Computed values

When RuSiY [Pnma] is calculated with DFT-r2SCAN, the average volume of yttrium atoms by Bader partitioning is 14.7 Å³, the average volume of ruthenium atoms by Bader partitioning is 21.6 Å³ and the average volume of silicon atoms by Bader partitioning is 17.3 Å³.

We ran r²SCAN+U+rVV10 on C₄H₂₀MnN₂O₁₀S₂ [P1̄] and found that its average volume of nitrogen atoms by Bader partitioning is 10.6 Å³, its average volume of hydrogen atoms by Bader partitioning is 3.4 Å³, its average volume of manganese atoms by Bader partitioning is 10.1 Å³, its average volume of carbon atoms by Bader partitioning is 8.1 Å³, its average volume of oxygen atoms by Bader partitioning is 16.4 Å³ and its average volume of sulfur atoms by Bader partitioning is 13.0 Å³.

When AgBaSb [R3m] is calculated with r²SCAN+rVV10, the average volume of barium atoms by Bader partitioning is 29.1 Å³, the average volume of silver atoms by Bader partitioning is 26.3 Å³ and the average volume of antimony atoms by Bader partitioning is 41.4 Å³.

We ran DFT-r2SCAN on Ir₅Mo₄Nb [P4/mmm] and found that its average volume of niobium atoms by Bader partitioning is 12.7 Å³, its average volume of molybdenum atoms by Bader partitioning is 12.6 Å³ and its average volume of iridium atoms by Bader partitioning is 17.3 Å³.

We ran r²SCAN+rVV10 on La2AsTe [P4/mmm] and found that its average volume of lanthanum atoms by Bader partitioning is 23.9 Å³, its average volume of arsenic atoms by Bader partitioning is 38.4 Å³ and its average volume of tellurium atoms by Bader partitioning is 40.0 Å³.

We ran DFT-r2SCAN on IrNb₄Rh₅ [P1̄] and found that its average volume of niobium atoms by Bader partitioning is 12.9 Å³, its average volume of rhodium atoms by Bader partitioning is 16.5 Å³ and its average volume of iridium atoms by Bader partitioning is 18.7 Å³.

We ran r²SCAN+rVV10 on GaI₄In₂Li [P2/m] and found that its average volume of lithium atoms by Bader partitioning is 4.6 Å³, its average volume of indium atoms by Bader partitioning is 31.7 Å³, its average volume of gallium atoms by Bader partitioning is 23.5 Å³ and its average volume of iodine atoms by Bader partitioning is 48.2 Å³.

When Ag₄B₉Se₉ [P1̄] is calculated with DFT-r2SCAN, the average volume of silver atoms by Bader partitioning is 23.6 Å³, the average volume of boron atoms by Bader partitioning is 7.2 Å³ and the average volume of selenium atoms by Bader partitioning is 31.3 Å³.

We ran r²SCAN+U on Ca2CoPoO6 [P21/c] and found that its average volume of calcium atoms by Bader partitioning is 11.6 Å³, its average volume of cobalt atoms by Bader partitioning is 9.0 Å³, its average volume of polonium atoms by Bader partitioning is 11.8 Å³ and its average volume of oxygen atoms by Bader partitioning is 13.5 Å³.

When MgRhZr₄ [P4/mmm] is calculated with DFT-r2SCAN, the average volume of magnesium atoms by Bader partitioning is 11.4 Å³, the average volume of zirconium atoms by Bader partitioning is 23.2 Å³ and the average volume of rhodium atoms by Bader partitioning is 23.4 Å³.

We ran DFT-r2SCAN on YbAs [Fm-3m] and found that its average volume of ytterbium atoms by Bader partitioning is 15.8 Å³ and its average volume of arsenic atoms by Bader partitioning is 32.4 Å³.

We ran r²SCAN+rVV10 on C9H21Bi [Pc] and found that its average volume of carbon atoms by Bader partitioning is 9.6 Å³, its average volume of bismuth atoms by Bader partitioning is 33.4 Å³ and its average volume of hydrogen atoms by Bader partitioning is 7.0 Å³.

We ran r²SCAN+rVV10 on AlOCl (aluminum oxychloride) [Pca2₁] and found that its average volume of aluminum atoms by Bader partitioning is 3.8 Å³, its average volume of oxygen atoms by Bader partitioning is 16.6 Å³ and its average volume of chlorine atoms by Bader partitioning is 34.6 Å³.

When C₈H₇CoN₃OS₂ [P1̄] is calculated with r²SCAN+rVV10, the average volume of cobalt atoms by Bader partitioning is 9.9 Å³, the average volume of carbon atoms by Bader partitioning is 10.4 Å³, the average volume of oxygen atoms by Bader partitioning is 11.5 Å³, the average volume of nitrogen atoms by Bader partitioning is 15.0 Å³, the average volume of hydrogen atoms by Bader partitioning is 6.0 Å³ and the average volume of sulfur atoms by Bader partitioning is 28.2 Å³.

We ran r²SCAN+rVV10 on Cs₂I₅Li₂Na [C2/m] and found that its average volume of cesium atoms by Bader partitioning is 40.0 Å³, its average volume of sodium atoms by Bader partitioning is 10.4 Å³, its average volume of lithium atoms by Bader partitioning is 4.1 Å³ and its average volume of iodine atoms by Bader partitioning is 58.0 Å³.

When CoGa₃Tb₈ [P6₃mc] is calculated with DFT-r2SCAN, the average volume of terbium atoms by Bader partitioning is 21.2 Å³, the average volume of cobalt atoms by Bader partitioning is 29.0 Å³ and the average volume of gallium atoms by Bader partitioning is 34.2 Å³.

When AuGe₄Ni₃Y₂ [P4̄m2] is calculated with DFT-r2SCAN, the average volume of yttrium atoms by Bader partitioning is 15.2 Å³, the average volume of nickel atoms by Bader partitioning is 14.5 Å³, the average volume of gold atoms by Bader partitioning is 21.8 Å³ and the average volume of germanium atoms by Bader partitioning is 17.6 Å³.

We ran r²SCAN+rVV10 on C6H6Cl5NZr [P21/c] and found that its average volume of nitrogen atoms by Bader partitioning is 12.7 Å³, its average volume of hydrogen atoms by Bader partitioning is 5.4 Å³, its average volume of zirconium atoms by Bader partitioning is 11.8 Å³, its average volume of carbon atoms by Bader partitioning is 10.9 Å³ and its average volume of chlorine atoms by Bader partitioning is 31.6 Å³.

We ran DFT-r2SCAN on AuCo₄Sc₅ [P4/mmm] and found that its average volume of scandium atoms by Bader partitioning is 10.9 Å³, its average volume of cobalt atoms by Bader partitioning is 20.7 Å³ and its average volume of gold atoms by Bader partitioning is 26.0 Å³.

When Al₂NbTi₃ [P3̄m1] is calculated with DFT-r2SCAN, the average volume of titanium atoms by Bader partitioning is 12.6 Å³, the average volume of niobium atoms by Bader partitioning is 20.9 Å³ and the average volume of aluminum atoms by Bader partitioning is 20.3 Å³.

We ran DFT-r2SCAN on NbPd14Zn [P4/mmm] and found that its average volume of niobium atoms by Bader partitioning is 12.3 Å³, its average volume of palladium atoms by Bader partitioning is 15.4 Å³ and its average volume of zinc atoms by Bader partitioning is 11.1 Å³.

When HfPt₄Zn₂Zr [P4/mmm] is calculated with DFT-r2SCAN, the average volume of hafnium atoms by Bader partitioning is 11.9 Å³, the average volume of zirconium atoms by Bader partitioning is 12.2 Å³, the average volume of platinum atoms by Bader partitioning is 20.0 Å³ and the average volume of zinc atoms by Bader partitioning is 11.9 Å³.

When TbPaGe2O8 [I-4m2] is calculated with DFT-r2SCAN, the average volume of terbium atoms by Bader partitioning is 13.0 Å³, the average volume of protactinium atoms by Bader partitioning is 14.8 Å³, the average volume of germanium atoms by Bader partitioning is 8.0 Å³ and the average volume of oxygen atoms by Bader partitioning is 14.4 Å³.

We ran DFT-r2SCAN on CoSc₂Si₂ [C2/m] and found that its average volume of scandium atoms by Bader partitioning is 11.3 Å³, its average volume of cobalt atoms by Bader partitioning is 15.5 Å³ and its average volume of silicon atoms by Bader partitioning is 21.1 Å³.

When Li₃NaSe₆Th₂ [C2/m] is calculated with DFT-r2SCAN, the average volume of sodium atoms by Bader partitioning is 9.4 Å³, the average volume of lithium atoms by Bader partitioning is 4.3 Å³, the average volume of thorium atoms by Bader partitioning is 22.0 Å³ and the average volume of selenium atoms by Bader partitioning is 38.7 Å³.

We ran DFT-r2SCAN on IrMg₃Sn₃ [P6₃/mmc] and found that its average volume of magnesium atoms by Bader partitioning is 6.6 Å³, its average volume of iridium atoms by Bader partitioning is 39.3 Å³ and its average volume of tin atoms by Bader partitioning is 30.1 Å³.

When Cu₅HfSc₄ [P4/mmm] is calculated with DFT-r2SCAN, the average volume of scandium atoms by Bader partitioning is 11.6 Å³, the average volume of hafnium atoms by Bader partitioning is 15.3 Å³ and the average volume of copper atoms by Bader partitioning is 21.5 Å³.

When C₂₁H₁₃NOS₂ [P1̄] is calculated with r²SCAN+rVV10, the average volume of carbon atoms by Bader partitioning is 10.2 Å³, the average volume of hydrogen atoms by Bader partitioning is 6.3 Å³, the average volume of oxygen atoms by Bader partitioning is 12.8 Å³, the average volume of nitrogen atoms by Bader partitioning is 22.0 Å³ and the average volume of sulfur atoms by Bader partitioning is 26.5 Å³.

When AgBa₃Sn₃ [C2/m] is calculated with DFT-r2SCAN, the average volume of barium atoms by Bader partitioning is 31.5 Å³, the average volume of silver atoms by Bader partitioning is 30.3 Å³ and the average volume of tin atoms by Bader partitioning is 43.5 Å³.

When CoCrFeO₄ [P4₁22] is calculated with r²SCAN+U, the average volume of cobalt atoms by Bader partitioning is 11.1 Å³, the average volume of iron atoms by Bader partitioning is 7.5 Å³, the average volume of chromium atoms by Bader partitioning is 7.6 Å³ and the average volume of oxygen atoms by Bader partitioning is 12.0 Å³.

When Bi₂CoO₇S [Pbcm] is calculated with r²SCAN+U+rVV10, the average volume of bismuth atoms by Bader partitioning is 19.4 Å³, the average volume of cobalt atoms by Bader partitioning is 10.3 Å³, the average volume of sulfur atoms by Bader partitioning is 3.5 Å³ and the average volume of oxygen atoms by Bader partitioning is 13.8 Å³.

When La₃LiS₇Si [P6₃] is calculated with DFT-r2SCAN, the average volume of lithium atoms by Bader partitioning is 3.5 Å³, the average volume of lanthanum atoms by Bader partitioning is 20.8 Å³, the average volume of silicon atoms by Bader partitioning is 5.4 Å³ and the average volume of sulfur atoms by Bader partitioning is 28.4 Å³.